We ran r2SCAN meta-GGA on orthorhombic PdCrO$_4$ [#65] and found that its E above hull is 37 meV atom⁻¹, its cohesive energy per atom is 4.45 eV atom⁻¹ and its volumetric mass density is 6.18 g/cc. When tetragonal Zn$_2$PAt [#122] is calculated with r²SCAN+rVV10, the E above hull is 0.0 meV atom⁻¹, the volumetric mass density is 5.87 g/cc and the DFT+SOC formation energy is -0.296 eV atom⁻¹. When monoclinic Rb$_2$CaCd$_2$Te$_4$ [#12] is calculated with r²SCAN+rVV10, the E above hull is 0.0 meV atom⁻¹, the cohesive energy per atom is 2.97 eV atom⁻¹, the volumetric mass density is 4.90 g/cc and the DFT+SOC formation energy is -1.128 eV atom⁻¹. When monoclinic Ba$_2$Nb$_2$O$_7$ [#12] is calculated with r2SCAN meta-GGA, the E above hull is 105 meV atom⁻¹, the cohesive energy per atom is 6.43 eV atom⁻¹ and the volumetric mass density is 4.23 g/cc. When monoclinic RbCrSnTe$_3$ [#11] is calculated with r²SCAN+rVV10, the E above hull is 22 meV atom⁻¹, the cohesive energy per atom is 3.21 eV atom⁻¹, the volumetric mass density is 5.27 g/cc and the DFT+SOC formation energy is -0.609 eV atom⁻¹. We ran r²SCAN+rVV10 on tetragonal CuGaGeTe$_4$ [#82] and found that its E above hull is 0.0 meV atom⁻¹, its cohesive energy per atom is 3.24 eV atom⁻¹, its volumetric mass density is 5.87 g/cc and its DFT+SOC formation energy is -0.203 eV atom⁻¹. We ran r²SCAN+U on monoclinic Sr$_2$Ca$_2$Mn$_3$TiO$_{12}$ [#6] and found that its E above hull is 34 meV atom⁻¹ and its volumetric mass density is 5.03 g/cc. When triclinic NaInSn$_2$Br$_6$ [#1] is calculated with r²SCAN+rVV10, the E above hull is 49 meV atom⁻¹, the cohesive energy per atom is 2.92 eV atom⁻¹, the volumetric mass density is 4.23 g/cc and the DFT+SOC formation energy is -0.954 eV atom⁻¹. When triclinic Rb$_3$CoF$_6$ [#2] is calculated with r²SCAN+U, the E above hull is 0.0 meV atom⁻¹ and the volumetric mass density is 3.92 g/cc. When rhombohedral Rb$_3$La$_3$HfTe$_8$ [#166] is calculated with r²SCAN+rVV10, the E above hull is 45 meV atom⁻¹, the cohesive energy per atom is 4.34 eV atom⁻¹, the volumetric mass density is 5.01 g/cc and the DFT+SOC formation energy is -1.541 eV atom⁻¹. We ran r²SCAN+rVV10 on CsCe2CuS4 [Cmcm] and found that its E above hull is 0.0 meV atom⁻¹, its cohesive energy per atom is 5.14 eV atom⁻¹ and its volumetric mass density is 4.79 g/cc. When monoclinic NaAgBiCl$_6$ [#15] is calculated with r²SCAN+rVV10, the E above hull is 34 meV atom⁻¹, the cohesive energy per atom is 2.82 eV atom⁻¹, the volumetric mass density is 3.86 g/cc and the DFT+SOC formation energy is -1.134 eV atom⁻¹. We ran r²SCAN+rVV10 on trigonal Cs$_3$Ca$_2$PbI$_9$ [#164] and found that its E above hull is 47 meV atom⁻¹, its cohesive energy per atom is 3.12 eV atom⁻¹, its volumetric mass density is 4.31 g/cc and its DFT+SOC formation energy is -1.560 eV atom⁻¹. We ran r²SCAN+rVV10 on orthorhombic KAgZnS$_2$ [#67] and found that its E above hull is 32 meV atom⁻¹, its cohesive energy per atom is 3.24 eV atom⁻¹ and its volumetric mass density is 3.90 g/cc. When tetragonal CuGaCrO$_4$ [#91] is calculated with r²SCAN+U, the E above hull is 44 meV atom⁻¹ and the volumetric mass density is 5.80 g/cc. When trigonal K3PuNb2O9 [P-3m1, No. 164] is calculated with r2SCAN meta-GGA, the E above hull is 29 meV atom⁻¹, the cohesive energy per atom is 5.71 eV atom⁻¹, the volumetric mass density is 5.62 g/cc and the DFT+SOC formation energy is -2.784 eV atom⁻¹. We ran r2SCAN meta-GGA on tetragonal Ba$_4$Sr$_5$Ir [#139] and found that its E above hull is 36 meV atom⁻¹, its cohesive energy per atom is 2.51 eV atom⁻¹, its volumetric mass density is 3.60 g/cc and its DFT+SOC formation energy is -0.074 eV atom⁻¹. We ran r²SCAN+rVV10 on monoclinic Na$_2$CeUSe$_4$ [#10] and found that its E above hull is 3 meV atom⁻¹, its cohesive energy per atom is 4.68 eV atom⁻¹, its volumetric mass density is 5.67 g/cc and its DFT+SOC formation energy is -1.736 eV atom⁻¹. We ran r²SCAN+rVV10 on monoclinic RbNCl [#14] and found that its E above hull is 57 meV atom⁻¹, its cohesive energy per atom is 3.79 eV atom⁻¹ and its volumetric mass density is 2.17 g/cc. When α-As2Te3 [C2/m] is calculated with r²SCAN+rVV10, the E above hull is 0.0 meV atom⁻¹, the cohesive energy per atom is 2.73 eV atom⁻¹, the volumetric mass density is 6.04 g/cc and the DFT+SOC formation energy is -0.003 eV atom⁻¹. Experimentally, As2Te3 (C2/m) has a cohesive energy of 2.64 eV per atom (heats of formation), a density of 6.25 g/cm³ (monoclinic) and a formation enthalpy of -9 kcal/mol (298 K). We ran r2SCAN meta-GGA on cubic NaSr$_4$B$_3$N$_6$ [#229] and found that its E above hull is 0.0 meV atom⁻¹, its cohesive energy per atom is 5.22 eV atom⁻¹ and its volumetric mass density is 3.80 g/cc. In the lab, it shows a density of 3.754 g/cm³ (cubic, calculated from X-ray cell). We ran r²SCAN+rVV10 on triclinic K$_4$SnSiSe$_6$ [#1] and found that its E above hull is 9 meV atom⁻¹, its cohesive energy per atom is 3.43 eV atom⁻¹, its volumetric mass density is 3.43 g/cc and its DFT+SOC formation energy is -1.081 eV atom⁻¹. We ran r²SCAN+rVV10 on AgScSnTe3 [P21/m] and found that its E above hull is 51 meV atom⁻¹, its cohesive energy per atom is 3.73 eV atom⁻¹, its volumetric mass density is 6.48 g/cc and its DFT+SOC formation energy is -0.657 eV atom⁻¹. We ran r2SCAN meta-GGA on tetragonal YBi$_2$O$_4$Br [#123] and found that its E above hull is 0.0 meV atom⁻¹, its cohesive energy per atom is 4.85 eV atom⁻¹, its volumetric mass density is 7.76 g/cc and its DFT+SOC formation energy is -2.064 eV atom⁻¹. When monoclinic K$_6$H$_2$I$_3$Cl [#12] is calculated with r²SCAN+rVV10, the E above hull is 48 meV atom⁻¹, the cohesive energy per atom is 2.61 eV atom⁻¹, the volumetric mass density is 2.65 g/cc and the DFT+SOC formation energy is -1.276 eV atom⁻¹. We ran r²SCAN+U+rVV10 on rhombohedral Rb$_3$CrCl$_6$ [#167] and found that its E above hull is 9 meV atom⁻¹ and its volumetric mass density is 2.82 g/cc. When monoclinic RaSr$_5$O$_6$ [#12] is calculated with r2SCAN meta-GGA, the E above hull is 33 meV atom⁻¹, the cohesive energy per atom is 5.16 eV atom⁻¹, the volumetric mass density is 5.78 g/cc and the DFT+SOC formation energy is -2.869 eV atom⁻¹. When Cs2BiPuO6 [Fm-3m] is calculated with r2SCAN meta-GGA, the E above hull is 35 meV atom⁻¹, the cohesive energy per atom is 4.41 eV atom⁻¹, the volumetric mass density is 7.86 g/cc and the DFT+SOC formation energy is -2.024 eV atom⁻¹. We ran r2SCAN meta-GGA on Na6PoO6 [R-3] and found that its E above hull is 0.0 meV atom⁻¹, its cohesive energy per atom is 3.48 eV atom⁻¹, its volumetric mass density is 4.16 g/cc and its DFT+SOC formation energy is -1.450 eV atom⁻¹. We ran r²SCAN+U on tetragonal Li$_2$InCrO$_4$ [#119] and found that its E above hull is 64 meV atom⁻¹ and its volumetric mass density is 5.16 g/cc. We ran r2SCAN meta-GGA on Rb2Y2BiO6 [C2/m] and found that its E above hull is 97 meV atom⁻¹, its cohesive energy per atom is 5.08 eV atom⁻¹, its volumetric mass density is 5.26 g/cc and its DFT+SOC formation energy is -2.394 eV atom⁻¹. We ran r²SCAN+rVV10 on trigonal Ce$_3$IBr$_7$ [#156] and found that its E above hull is 104 meV atom⁻¹, its cohesive energy per atom is 4.24 eV atom⁻¹, its volumetric mass density is 4.19 g/cc and its DFT+SOC formation energy is -1.975 eV atom⁻¹.